Computed values

With r2SCAN meta-GGA, we obtain for Pt7Mg12Ba2 in P-6 a bandgap calculated with spin–orbit coupling (SOC) of 0.00 eV.